Calculated properties

Within PET-MAD-S 1.6 (machine-learned potential), Sb3Al2PAs4 (space group R3m) is found to have a volume of the conventional unit cell (hexagonal axes) of 894.1 Å³ and a number of atoms in the cell of 30.

Within r²SCAN, Fe4NiP (space group Cmmm) is found to have a unit cell volume (12 atoms) of 135.6 Å³.

Within SevenNet-0 (machine-learned potential), BaSrTi2O6 (space group I4mm) is found to have a volume of the conventional unit cell (20 atoms) of 259.6 Å³.

Within r²SCAN, In7SnO12 (space group Pa-3) is found to have a cell volume V (Z = 4) of 1060 Å³.